Cs2KLa3Te3Se3 (space group P1) by DFT-r2SCAN -> ε(0) 13.1
CaAu6Bi2 (space group P3m1) by r²SCAN+rVV10 -> ΔE_f -0.27 eV per atom
δ′-NbN (space group P63/mmc), conduction electrons by r²SCAN+SOC (remark: The undoped crystal's own electrons and holes change the coefficient by 10 μV/K or more up to 10²¹ per cm³ at 300 K, up to 10²¹ at 600 K and up to 10²¹ at 900 K, and the second set's often at heavier doping and lower temperature too. Those values, of which some even have their sign reversed, hang on the overlap, and on giving electrons and holes the same relaxation time. r2SCAN can close a real gap. HSE06 gives these bands no gap) -> Seebeck coefficient at 600 K and a carrier concentration of 1e+18 cm⁻³ 12 μV/K, Seebeck coefficient at 600 K and a carrier concentration of 1e+19 cm⁻³ 12 μV/K, Seebeck coefficient at 600 K and a carrier concentration of 1e+20 cm⁻³ 12 μV/K, Seebeck coefficient at 600 K and a carrier concentration of 1e+21 cm⁻³ 10 μV/K
Sc6CBi2 (space group Fm-3m) by DFT-r2SCAN -> magnetic ordering (Curie) temperature 316 K, magnetic ordering temperature in the mean-field approximation 514 K, θ_CW 514 K, magnon bandwidth 589 meV
Ga3BNSb3 (space group Cm) by rev-vdW-DF2 (remark: doubtful: it includes the strain energy of another functional's geometry) -> ΔE_f 0.14 eV per atom
AuSbSe (space group Pmn21) by r²SCAN+rVV10 -> Au 5d orbital occupancy per atom 9.5, DOS-weighted average of E − E_F over occupied Au 5d states -5.10 eV, Sb 5s orbital occupancy per atom 1.8, DOS-weighted average of E − E_F over occupied Sb 5s states -9.46 eV, Sb 5p orbital occupancy per atom 3.0, DOS-weighted average of E − E_F over occupied Sb 5p states -3.86 eV
Mg3Ag6Ga (space group P21/m) by DFT-r2SCAN -> mean atomic volume 17.5 Å^3/atom
BaCuAs2 (space group Fmm2) by DFT-r2SCAN -> Bader volume averaged over Ba sites 27.0 Å3, Bader volume averaged over Cu sites 13.8 Å3, Bader volume averaged over As sites 28.3 Å3
Li2CaMoCl8 (space group P-1) by r²SCAN+U+rVV10 shifted to the HSE06 gap -> long-wavelength refractive index 1.91, high-frequency dielectric constant 3.66, RI at 589 nm 2.08, long-wavelength Δn 0.166, refractive-index anisotropy at 589 nm 0.406, energy at which direct absorption first reaches 1 per micrometre 1.74 eV
Mn2Ir (space group Pnma) by DFT-r2SCAN -> density of states at the Fermi level with spin-orbit coupling 0.67 per eV per atom, binding energy per atom relative to free atoms (SOC included) 4.64 eV per atom
Rb3H3As2O8 (space group P1) by DFT-r2SCAN -> energy above the ground-state hull 0.0 meV per atom, atomisation energy per atom 3.94 eV per atom, density 3.63 g/cm3
largely disordered Zr3Mo on amorphous ZrO2 with 7 O/nm² between them by r²SCAN with HSE06 band edges (remark: a learned potential made the glass; doubtful) -> p-SBH 4.303 eV
La2Al2Se (space group R-3m) by r²SCAN+rVV10 -> La 5d PDOS at E_F (states/eV/La atom) 0.64, La 4f PDOS at E_F (states/eV/La atom) 0.11, Al 3p PDOS at E_F (states/eV/Al atom) 0.23, Se 4p PDOS at E_F (states/eV/Se atom) 0.14
Li3MnO2F2 (space group Cmmm) by r²SCAN+U shifted to the HSE06 gap -> index of refraction along a at a wavelength of 589 nm 1.78, RI at 589 nm (along b) 1.57, refractive index n in the crystallographic c direction at λ = 589 nm 1.89
CsAgO (space group I4/mmm), at 300 K by r²SCAN+rVV10 -> median MFP of heat-carrying phonons 17 nm, thermal-conductivity-weighted median phonon group velocity 1.3 km s⁻¹, median τ of heat-carrying phonons 12 ps
La2Rh2Al (space group Cmce) by DFT-r2SCAN -> mean atomic volume 22.4 Å^3/atom